crystal & space group & method & r2SCAN electron mean free path at room temperature [nm] \\
\hline
Al$_2$LiRh & No. 225 & phonons alone in r²SCAN, at 300 K & 10.4 \\
As$_2$LaMg$_2$ & No. 164 & phonons alone in r²SCAN, at 300 K & 3.8 \\
ZrSiTe & P4/nmm & phonons alone in r²SCAN, at 300 K & 15.0 \\
Al$_2$LaRhZn$_2$ & No. 65 & phonons alone in r²SCAN, at 300 K & 6.5 \\
InPd$_5$S & No. 123 & phonons alone in r²SCAN, at 300 K & 6.3 \\
PdPtSn$_2$ & No. 164 & phonons alone in r²SCAN, at 300 K & 12.0 \\
Rh$_2$Tc & No. 194 & phonons alone in r²SCAN, at 300 K & 4.9 \\
GaNiSb & No. 216 & phonons alone in r²SCAN, at 300 K & 11.2 \\
CNTi$_2$ & No. 141 & phonons alone in r²SCAN, at 300 K & 7.3 \\